Calculated properties

compound & symmetry & system & theory & remark & result \\
\hline
tetragonal PdCrSbO$_6$ & No. 102 & - & r2SCAN+U & without LO-TO splitting & maximum zone-center phonon frequency (no LO-TO splitting) 764 cm⁻¹ \\
YCoNiB2 & I-4m2 & - & r2SCAN & - & interband ε$_2$ at 3 eV 12; interband ε$_2$ at 5 eV 8.8 \\
rhombohedral CsGdS$_2$ & No. 166 & - & r2SCAN+rVV10 & - & phonon free energy at 50 K 27 meV/atom; phonon free energy at 100 K 21 meV/atom; phonon free energy at 200 K -2 meV/atom; phonon free energy at 298 K -36 meV/atom; phonon free energy at 600 K -184 meV/atom; phonon free energy at 1000 K -440 meV/atom \\
trigonal BaPtRhO$_6$ & No. 149 & - & r2SCAN & may be too low, without LO-TO splitting & largest phonon frequency in the Brillouin zone 647 cm⁻¹ \\
L12 Ni$_3$Pd & - & - & r2SCAN & without LO-TO splitting & maximum zone-center phonon frequency (no LO-TO splitting) 271 cm⁻¹ \\
tetragonal SrHBr & No. 129 & - & r2SCAN & - & V$_{zz}$ at the Sr nucleus 2.22 ×10²¹ V/m²; EFG asymmetry parameter η at the Sr site 0.00; Sr quadrupolar coupling constant C$_Q$ (absolute value) 16.4 MHz; Sr NQR frequency ν$_{NQR}$ (highest line) 2.73 MHz; V$_{zz}$ at the H nucleus -0.019 ×10²¹ V/m²; EFG asymmetry parameter η at the H site 0.00 \\
orthorhombic LaGaO$_3$ & - & N$_{\mathrm{O}}$ center, on the 8d position, fractional coordinates 0.23, 0.54, 0.73 & HSE06 & - & (0/-1) acceptor level above the valence band 1.98 eV; (0/-1) acceptor level below the conduction band 3.44 eV \\
Ag2MgSiTe4 & I-42m & - & r2SCAN+rVV10 & - & shortest Si–Te distance 2.53 Å; shortest Ag–Te distance 2.76 Å; shortest Mg–Te distance 2.83 Å \\
cubic SrSe (100) on a cubic ScPdSb (100) substrate & - & - & r2SCAN+rVV10 & - & ideal work of separation 1.28 J/m²; shortest interfacial contact distance 2.81 Å; interfacial dipole energy -1.74 eV \\
rhombohedral Rb₄La₃CeSe₈ & #166 & - & r2SCAN+rVV10 & - & E$_{hull}$ 0.0 meV/atom; cohesive energy of the solid 4.69 eV per atom; theoretical density 4.75 g/cc \\
Mn2Ni9Al & P4/mmm & - & r2SCAN+SOC & - & total spin magnetisation (μ₀M_spin) 1.03 T \\
tetragonal YPt$_3$Si & No. 99 & - & r2SCAN & - & unscreened Drude plasma frequency ħω_p 4.97 eV; smallest principal Drude plasma energy ħω_p 4.52 eV; lowest plasmon frequency 8.28 eV; localised surface plasmon Q factor (−ε$_1$/ε$_2$) for 633 nm light 0.36; fraction of incident sunlight absorbed by an opaque specimen 39 %; T$_{vis}$ of a 10 nm film 24 % \\